DFT results

crystal & symmetry & theory & bulk modulus [GPa] \\
\hline
PdNi$_{2}$P & No. 82 & r²SCAN & 206 \\
CoNiMg$_{30}$O$_{32}$ & No. 123 & r2SCAN+U & 169 \\
ordered PdSn$_{0.5}$Ge$_{0.5}$ & No. 14 & r²SCAN & 121 \\
LVPF & No. 2 & r2SCAN+U & 88 \\
Al$_{20}$V$_{2}$Ca & No. 227 & r²SCAN & 97 \\
BaMgRuGa2 & P4/mmm & r²SCAN & 69 \\
Mg2Zn2Ga7 & C2/m & r²SCAN & 57 \\
Ga$_{4}$Ca$_{2}$Sr & No. 71 & HSEsol & 42 \\